At the PBEsol level, PbGe4S2Se3 (R3m) shows a conventional cell volume (hexagonal axes, Z = 3) of 660.4 Å³ and a volume per atom of 22.01 Å³.
At the MACE-MPA-0 (machine-learned potential) level, Pd2CdHg3Al2 (Pm) shows a conventional cell volume of 159.4 Å³ and a number of formula units Z of 1.
According to optB88-vdW, LaPt4Ag (F-43m) has a conventional cell volume of 455.0 Å³ and a number of formula units Z of 4.
At the r²SCAN+rVV10 level, Rh2In3 (P-3m1) shows a conventional cell volume (5 atoms) of 94.62 Å³.
According to PBE+U, SrCaTi2O6 (I-42m) has a conventional cell volume of 240.2 Å³ and a number of atoms in the cell of 20.
According to HSE06, hexagonal InGaO3 has a conventional cell volume (10 atoms) of 115.0 Å³.
At the r2SCAN level, Li2Fe3Ni9AlP6 (P-6) shows a conventional cell volume of 248.0 Å³, a number of atoms in the cell of 21 and a volume per atom of 11.81 Å³.
At the MS2 level, AlSc2In (Pmmm) shows a conventional cell volume of 82.50 Å³ and a number of atoms in the cell of 4.
According to PBEsol, RuRh3 (Pmmm) has a conventional cell volume of 53.81 Å³, a number of atoms in the cell of 4 and a volume per atom of 13.45 Å³.
According to PBEsol, Mg2CdWTe6 (Fm-3m) has a conventional cell volume of 1285 Å³, a number of formula units Z of 4 and a volume per atom of 32.12 Å³.
At the r²SCAN+D3(BJ) level, InGaSb2Se2Te4 (Pm) shows a conventional cell volume of 289.4 Å³ and a number of atoms in the cell of 10.
According to MACE-MPA-0 (machine-learned potential), SiC7 (P-43m) has a conventional cell volume (Z = 1) of 54.64 Å³.
At the r²SCAN+rVV10 level, K3Au2Tl3 (P-62m) shows a conventional cell volume (8 atoms) of 255.5 Å³.
At the r2SCAN level, CsKHfF6 (P312) shows a conventional cell volume (9 atoms) of 207.4 Å³.
At the PBEsol level, MnSn4Se5 (I4) shows a conventional cell volume of 501.2 Å³ and a number of formula units Z of 2.
According to EAM (force field), CuAl3 (P4/mmm) has a conventional cell volume of 62.20 Å³ and a number of formula units Z of 1.
According to r2SCAN, HfIrSn (F-43m) has a conventional cell volume of 253.9 Å³, a number of atoms in the cell of 12 and a volume per atom of 21.15 Å³.
At the r2SCAN level, CaMg2AsBi (P3m1) shows a conventional cell volume of 133.4 Å³, a number of atoms in the cell of 5 and a volume per atom of 26.68 Å³.
At the r2SCAN level, TiSi3 (P21/c) shows a conventional cell volume of 765.1 Å³ and a number of formula units Z of 12.
According to PBE, CuInO2 (copper indium oxide) (P4mm) has a conventional cell volume of 52.76 Å³ and a number of formula units Z of 1.
At the HSE06+D3(BJ) level, C6H4ClN3 (Fdd2) shows a conventional cell volume of 2581 Å³ and a number of atoms in the cell of 224.
At the r²SCAN+rVV10 level, C3H10N2TeZn (Pbcm) shows a conventional cell volume (68 atoms) of 697.7 Å³.
According to PET-OMAD-S (machine-learned potential), Ge3Si3N8 (Cc) has a conventional cell volume (56 atoms) of 641.7 Å³.
According to PBE, LiBaGdTe3 (Cmcm) has a conventional cell volume (24 atoms) of 796.1 Å³ and a volume per atom of 33.17 Å³.
According to PET-MAD-S 1.6+D3(BJ) (machine-learned potential), Cd2Ge2PAs3 (C2) has a conventional cell volume (16 atoms) of 386.0 Å³.
According to r2SCAN, Cr3Si5B (C2) has a conventional cell volume of 197.8 Å³ and a number of atoms in the cell of 18.
According to r2SCAN, Sc17Mo3TcO35F (P1) has a conventional cell volume (Z = 1) of 646.4 Å³.
At the HSE06 level, BeIn2O4 (I4/mmm) shows a conventional cell volume of 135.0 Å³, a number of formula units Z of 2 and a volume per atom of 9.640 Å³.
At the r2SCAN level, FeCo2Ga4 (I4/mmm) shows a conventional cell volume of 185.8 Å³ and a number of formula units Z of 2.
At the rVV10 level, Sn2Sc2Te5 (P-3m1) shows a conventional cell volume (Z = 1) of 290.2 Å³.
At the Tersoff (force field) level, alpha-cristobalite SiO2 (P41212) shows a conventional cell volume of 183.6 Å³ and a number of formula units Z of 4.
At the r²SCANh level, Ca8Mg8SiO4(AsO4)7F8 (C2) shows a conventional cell volume (Z = 2) of 1541 Å³.